[HSE06] InAl2P3 [No. 9], (010) slab, InAlP-terminated, with P beneath, from the bulk band edges: surface electron affinity = 3.66 eV
[r2SCAN] Ca3Al2As4 [No. 58], at 300 kelvin: cubic forces at classical thermal displacements percent of harmonic = 18, four phonon percent of heat carrying phonons scattering = 10, tunnelling percent of conductivity = 5
[r²SCAN + SOC] Nb2FeRh9 [No. 123]: spin magnetisation = 0.27 T
[r²SCAN+rVV10] Al(100)/1L-α-In2Se3 (tetrahedral In down): unrelaxed work of separation = 0.287 J/m², spacing = 3.41 Å, work function of the contact = 4.36 eV, change of vacuum level on adding the sheet = 1.31 eV
[r²SCAN+U] NiW0.5Mo0.5O4 [P2/c], random alloy: mixing energy = -0.1 meV/atom, interaction parameter = -0.003 eV per shared site, net spin moment = 0.00 μB/atom, density = 6.81 g/cm³, volume above Vegard's law = -0.1 %
[PBEsol] alpha-strontium metasilicate, (001) in-plane biaxial strain of +3.6%, no out-of-plane cell relaxation: mean in-plane stress, positive in tension = 4.739 GPa
[r2SCAN] ScHfAg [No. 63]: shear modulus = 35.4 GPa, Young's modulus = 94.0 GPa, Poisson ratio = 0.33, density = 8.87 g/cm³, hydrostatic bulk modulus = 90.9 GPa, universal anisotropy index = 0.64
[r²SCAN+rVV10] C15H15Br2NO4 [P-1]: electrons per atom (filled shells, N 2p) = 3.2, band centre from the valence band top (filled shells, N 2p) = -6.26 eV, electrons per atom (filled shells, Br 4p) = 5.0, band centre from the valence band top (filled shells, Br 4p) = -2.55 eV